compound & system & functional & calculated optical gap [eV] & expt. \\
\hline
rutile-type manganese difluoride & cell and ions relaxed in r2SCAN+U & r2SCAN+U with independent particles and G0W0's gap, where absorption reaches 1 per μm & 6.80 & band gap = 9.0 eV (rutile) \\